Calculations on AgCs5I4 (I4/mmm) with PBEsol yield a mean atomic volume of 55.1 A^3/atom.
With PET-MAD-S 1.6 (machine-learned potential), we obtain for CGaZr2 (R-3m) a mean atomic volume of 17.0 A^3/atom.
With r2SCAN, we obtain for Nb8OTa (Fmmm) a net spin moment of 0.00 Bohr magnetons per atom.
With HSE06, we obtain for AuCs6H5 (C2/m) a calculated E_gap of 2.88 eV.
With r2SCAN, we obtain for ordered Fe3Ga0.2Al0.8 (P4/mmm) an elastic modulus c11 of 180 GPa, an elastic modulus c12 of 165 GPa, an elastic modulus c13 of 169 GPa, an elastic modulus c33 of 175 GPa, an elastic modulus c44 of 141 GPa and an elastic modulus c66 of 126 GPa.
With r2SCAN, we obtain for AgF6Te (P-31c) a n(Ag 4d) per atom summed over filled states of 9.7, a mean energy of the filled silver 4d states measured from the Fermi level of -1.85 eV, a n(Te 5s) per atom summed over filled states of 1.4, a mean energy of the filled tellurium 5s states measured from the Fermi level of -9.24 eV, a n(Te 5p) per atom summed over filled states of 1.2 and a mean energy of the filled tellurium 5p states measured from the Fermi level of -7.73 eV.
Calculations on Ge2Y (C2/m) with r2SCAN yield an electronic DOS in a window of about ±0.4 eV centered on the Fermi energy of 0.418 states/eV per atom.
With r2SCAN, we obtain for PtSn4 (Ccce) a maximum ρλ over the transport axes of 27.0 ×10⁻¹⁶ Ω m².
Calculations on SiO2-doped HfO2 glass (18 mol% SiO2) with r2SCAN+rVV10 (remark: a learned potential made the glass; this method failed its lab check; its conductivities tend to be low) yield a κAF(600 K) of 0.890 W m-1 K-1.
With r2SCAN, we obtain for Al2MnPt8 (C2/m) a formation enthalpy of -0.62 eV per atom.
With r2SCAN+rVV10, we obtain for Cs3SbSe4 (Pnma) a DOS effective mass md* of the conduction band of 0.71 m_0, an effective density of states for electrons at T = 300 K of 1.5e+19 cm^-3, an energy offset of the second conduction band from the first of 0.18 eV, a hole effective mass mp* of 8.3 m_0, a mh* (DOS) of 5.7 m_0 and an effective density of states in the valence band at 300 K of 3.4e+20 cm^-3.
With r2SCAN, we obtain for the (001) surface of SrRuPb2O6 (P21/c) (4.1 Å film) a surface ionization energy of 4.45 eV.